Computed values

compound & symmetry & case & method & result \\
\hline
Mo4Ti & #166 & - & hybrid DFT (HSE06) & lowest optical phonon at the zone centre (negative if imaginary) 212.0 cm⁻¹ \\
PaPu2Zn6 & R-3m & - & DFT (r2SCAN) & sizes of spin moments (with spin-orbit coupling, Pa) 0.78 μB; sizes of spin moments (with spin-orbit coupling, Pu) 4.76 μB; net spin moment (with spin-orbit coupling) 11.92 μB per formula unit \\
AuGa3Ge2Mg3 & #189 & - & DFT (r2SCAN) & states at the Fermi level per eV per atom of its element (Au 5d) 0.098; states at the Fermi level per eV per atom of its element (Ga 4s) 0.14; states at the Fermi level per eV per atom of its element (Ga 4p) 0.19; states at the Fermi level per eV per atom of its element (Ge 4s) 0.033; states at the Fermi level per eV per atom of its element (Ge 4p) 0.25 \\
Al2BaZn(11-20) surface & #166 & 8.6 Å thin film & PBEsol+D3(BJ) & work function 3.36 eV \\